Simulation summary

According to r2SCAN+U, LaNiTeO6 in #5 has a stiffness coefficient c44 of 58.1 GPa, a stiffness coefficient c55 of 60.5 GPa, a stiffness coefficient c66 of 54.7 GPa, a stiffness coefficient c15 of 20.7 GPa, a stiffness coefficient c25 of -30.9 GPa and a stiffness coefficient c35 of -2.2 GPa.
According to r2SCAN meta-GGA, VMnRuAl in F-43m has a stiffness coefficient c11 of 270 GPa, a stiffness coefficient c12 of 106 GPa and a stiffness coefficient c44 of 127 GPa.
According to r2SCAN meta-GGA, Ca4Ta2O9 in #165 has a stiffness coefficient c11 of 234 GPa, a stiffness coefficient c12 of 116 GPa, a stiffness coefficient c13 of 69.9 GPa, a stiffness coefficient c33 of 192 GPa, a stiffness coefficient c44 of 49.3 GPa and a stiffness coefficient c14 of 10.4 GPa.
At the r2SCAN+rVV10 level, tantalum diselenide in #166 shows a stiffness coefficient c11 of 141 GPa, a stiffness coefficient c12 of 26.0 GPa, a stiffness coefficient c13 of 11.1 GPa, a stiffness coefficient c33 of 50.6 GPa, a stiffness coefficient c44 of 7.8 GPa and a stiffness coefficient c14 of -0.4 GPa.
At the r2SCAN+U level, Sr2FeCrO6 in #1 shows a stiffness coefficient c44 of 94.3 GPa, a stiffness coefficient c55 of 96.4 GPa, a stiffness coefficient c66 of 45.5 GPa, a stiffness coefficient c14 of 4.4 GPa, a stiffness coefficient c15 of -11.3 GPa and a stiffness coefficient c16 of 24.3 GPa.
At the r2SCAN meta-GGA level, Ta2Nb3W3 in #71 shows a stiffness coefficient c11 of 353 GPa, a stiffness coefficient c12 of 154 GPa, a stiffness coefficient c13 of 175 GPa, a stiffness coefficient c22 of 317 GPa, a stiffness coefficient c23 of 189 GPa and a stiffness coefficient c33 of 339 GPa.
At the r2SCAN meta-GGA level, Pd4CuGa in Cmmm shows a stiffness coefficient c44 of 90.4 GPa, a stiffness coefficient c55 of 51.2 GPa and a stiffness coefficient c66 of 89.1 GPa.
According to r2SCAN meta-GGA, YMgRh2 in #225 has a stiffness coefficient c11 of 187 GPa, a stiffness coefficient c12 of 85.5 GPa and a stiffness coefficient c44 of 50.4 GPa.
At the r2SCAN+U level, Mg2FeTeO6 in #1 shows a stiffness coefficient c45 of -4.0 GPa, a stiffness coefficient c46 of -2.4 GPa and a stiffness coefficient c56 of 6.8 GPa.
At the r2SCAN meta-GGA level, YSc2 in C2/m shows a stiffness coefficient c46 of 0.2 GPa.
At the r2SCAN+rVV10 level, Ba2RhAuN in #123 shows a stiffness coefficient c11 of 109 GPa, a stiffness coefficient c12 of 29.1 GPa, a stiffness coefficient c13 of 33.0 GPa, a stiffness coefficient c33 of 260 GPa, a stiffness coefficient c44 of 19.2 GPa and a stiffness coefficient c66 of 18.2 GPa.
According to r2SCAN meta-GGA, Sc10Sb3Te3 in #189 has a stiffness coefficient c11 of 143 GPa, a stiffness coefficient c12 of 65.5 GPa, a stiffness coefficient c13 of 32.5 GPa, a stiffness coefficient c33 of 149 GPa and a stiffness coefficient c44 of 34.7 GPa.
At the r2SCAN meta-GGA level, Sc2CrZrS6 in #146 shows a stiffness coefficient c11 of 122 GPa, a stiffness coefficient c12 of 66.1 GPa, a stiffness coefficient c13 of 59.0 GPa, a stiffness coefficient c33 of 134 GPa, a stiffness coefficient c44 of 29.1 GPa and a stiffness coefficient c14 of 0.9 GPa.
According to r2SCAN+rVV10, Ba2PtAs2 in #12 has a stiffness coefficient c11 of 94.1 GPa, a stiffness coefficient c12 of 31.1 GPa, a stiffness coefficient c13 of 37.7 GPa, a stiffness coefficient c22 of 100 GPa, a stiffness coefficient c23 of 38.4 GPa and a stiffness coefficient c33 of 84.6 GPa.
At the r2SCAN meta-GGA level, Ti2FePdBi2 in #122 shows a stiffness coefficient c11 of 151 GPa, a stiffness coefficient c12 of 65.6 GPa, a stiffness coefficient c13 of 59.9 GPa, a stiffness coefficient c33 of 153 GPa, a stiffness coefficient c44 of 42.7 GPa and a stiffness coefficient c66 of 35.2 GPa.
According to r2SCAN meta-GGA, Hf4AuAl3 in #25 has a stiffness coefficient c11 of 180 GPa, a stiffness coefficient c12 of 103 GPa, a stiffness coefficient c13 of 86.1 GPa, a stiffness coefficient c22 of 218 GPa, a stiffness coefficient c23 of 93.6 GPa and a stiffness coefficient c33 of 221 GPa.
At the r2SCAN meta-GGA level, Ca3Ta2O8 in #88 shows a stiffness coefficient c16 of 0.7 GPa.
According to r2SCAN meta-GGA, Cu4AgAu5 in #123 has a stiffness coefficient c11 of 172 GPa, a stiffness coefficient c12 of 134 GPa, a stiffness coefficient c13 of 144 GPa, a stiffness coefficient c33 of 160 GPa, a stiffness coefficient c44 of 58.9 GPa and a stiffness coefficient c66 of 38.6 GPa.
At the r2SCAN meta-GGA level, PdBe5 in #216 shows a stiffness coefficient c11 of 355 GPa, a stiffness coefficient c12 of 50.7 GPa and a stiffness coefficient c44 of 136 GPa.
According to r2SCAN meta-GGA, CsAg(NO3)2 in #12 has a stiffness coefficient c44 of 7.3 GPa, a stiffness coefficient c55 of 2.4 GPa, a stiffness coefficient c66 of 5.0 GPa, a stiffness coefficient c15 of 4.0 GPa, a stiffness coefficient c25 of 1.1 GPa and a stiffness coefficient c35 of 1.8 GPa.
At the r2SCAN+rVV10 level, La3YBi4 in #65 shows a stiffness coefficient c44 of 20.3 GPa, a stiffness coefficient c55 of 59.1 GPa and a stiffness coefficient c66 of 20.3 GPa.
According to r2SCAN+rVV10, C9H14O4S in #2 has a stiffness coefficient c45 of -0.3 GPa, a stiffness coefficient c46 of 1.9 GPa and a stiffness coefficient c56 of 1.3 GPa.
According to r2SCAN+rVV10, InGa3Sb4 in #215 has a stiffness coefficient c11 of 81.1 GPa, a stiffness coefficient c12 of 38.6 GPa and a stiffness coefficient c44 of 38.8 GPa.
At the r2SCAN+rVV10 and r2SCAN level, ZnSn2Se4 in #5 shows a stiffness coefficient c11 of 50.7 GPa, a stiffness coefficient c12 of 22.9 GPa, a stiffness coefficient c13 of 17.5 GPa, a stiffness coefficient c22 of 28.7 GPa, a stiffness coefficient c23 of 26.3 GPa and a stiffness coefficient c33 of 95.7 GPa.
At the r2SCAN meta-GGA level, Y2Sc3S4 in #164 shows a stiffness coefficient c11 of 158 GPa, a stiffness coefficient c12 of 40.2 GPa, a stiffness coefficient c13 of 69.6 GPa, a stiffness coefficient c33 of 145 GPa, a stiffness coefficient c44 of 58.8 GPa and a stiffness coefficient c14 of 26.0 GPa.
According to r2SCAN meta-GGA, Nb6Cr5Al in #71 has a stiffness coefficient c44 of 44.4 GPa and a stiffness coefficient c55 of 87.3 GPa.
According to r2SCAN meta-GGA, lithium scandium pyrophosphate in #4 has a stiffness coefficient c44 of 55.6 GPa, a stiffness coefficient c55 of 36.8 GPa, a stiffness coefficient c66 of 62.6 GPa, a stiffness coefficient c15 of -26.7 GPa, a stiffness coefficient c25 of -25.0 GPa and a stiffness coefficient c35 of -22.9 GPa.
According to r2SCAN meta-GGA, Ni8IrS8 in Fm-3m has a stiffness coefficient c11 of 229 GPa, a stiffness coefficient c12 of 91.6 GPa and a stiffness coefficient c44 of 54.9 GPa.
At the r2SCAN+U level, MnInCr2O6 in #1 shows a stiffness coefficient c45 of -2.7 GPa, a stiffness coefficient c46 of 9.7 GPa and a stiffness coefficient c56 of -6.0 GPa.
At the r2SCAN+U level, MnIn2O5 in #62 shows a stiffness coefficient c44 of 84.9 GPa, a stiffness coefficient c55 of 87.7 GPa and a stiffness coefficient c66 of 90.7 GPa.
According to r2SCAN meta-GGA, Y4Ti3SnO14 in R-3m has a stiffness coefficient c11 of 352 GPa, a stiffness coefficient c12 of 128 GPa, a stiffness coefficient c13 of 133 GPa, a stiffness coefficient c33 of 297 GPa, a stiffness coefficient c44 of 114 GPa and a stiffness coefficient c14 of -2.9 GPa.
According to r2SCAN+rVV10, LaIrIn2Te in #123 has a stiffness coefficient c11 of 186 GPa, a stiffness coefficient c12 of 21.7 GPa, a stiffness coefficient c13 of 30.3 GPa, a stiffness coefficient c33 of 142 GPa, a stiffness coefficient c44 of 19.6 GPa and a stiffness coefficient c66 of 23.7 GPa.